First-principles data

At the r2SCAN level, Au4 Mg1 Sr2 Zn3 (P$\bar{4}$m2, tetragonal) shows a real part of the dielectric function at 633 nm of -13 and an imaginary relative permittivity (2nk) at 633 nm of 14.

At the r2SCAN level, Bi2 Ga1 Pd3 (Cmc2$_{1}$, orthorhombic) shows a real part of the dielectric function at 633 nm of -9.1 and an imaginary relative permittivity (2nk) at 633 nm of 20.